formula & case & functional & Seebeck coefficient at 300 K and a carrier concentration of 1e+18 cm⁻³ [μV K⁻¹] & Seebeck coefficient at 300 K and a carrier concentration of 1e+19 cm⁻³ [μV K⁻¹] & Seebeck coefficient at 300 K and a carrier concentration of 1e+20 cm⁻³ [μV K⁻¹] & Seebeck coefficient at 300 K and a carrier concentration of 1e+21 cm⁻³ [μV K⁻¹] \\
\hline
perovskite CaHfO3 & conduction electrons & r2SCAN + SOC & -496 & -303 & -146 & -61 \\